Computed values

We ran r2SCAN on orthorhombic Hf-Zr-Ti compound Hf6ZrTi [Amm2] and found that its minimum Hf–Ti interatomic distance is 3.09 Å, its shortest Hf–Hf distance is 3.10 Å and its minimum Zr–Ti interatomic distance is 3.10 Å.

When hexagonal Ti-Pd-In-Ga compound Ti2Pd2InGa [P-6m2] is calculated with r2SCAN, the minimum Pd–Ga interatomic distance is 2.60 Å, the minimum Pd–In interatomic distance is 2.60 Å and the shortest Ti–Ti distance is 2.65 Å.

When tetragonal lithium strontium tin sulfide Li2SrSnS4 [I-42m] is calculated with r2SCAN, the minimum Sn–S interatomic distance is 2.39 Å, the minimum Li–S interatomic distance is 2.48 Å and the minimum Sr–S interatomic distance is 3.09 Å.

When orthorhombic Ba(H2PO4)2 is calculated with r2SCAN, the minimum H–O interatomic distance is 1.00 Å, the minimum P–O interatomic distance is 1.50 Å and the minimum Ba–O interatomic distance is 2.67 Å.